We ran r²SCAN+rVV10 on the Al_Si + Si_Al antisite pair in dehydroxylated pyrophyllite (Al2Si4O11) [P-1] (charge: 0) and found that its energy to exchange two nearby atoms is 0.64 eV. We ran r2SCAN on the Ge_Mn + Mn_Ge antisite pair in BaMn2Ge2 [I4/mmm] (charge: 0) and found that its energy to exchange two nearby atoms is 2.49 eV. When the Ba_Sn + Sn_Ba antisite pair in Ba3SnP3 [P21/c] (charge: 0) is calculated with r²SCAN+rVV10 (remark: ends as another defect, in which an exchanged atom lies far from the site that it was given), the energy to exchange two nearby atoms is 2.65 eV. When O and S on each other's sites in Sc2O2S [P63/mmc] (charge: 0) is calculated with r2SCAN, the energy to exchange two nearby atoms is 3.56 eV.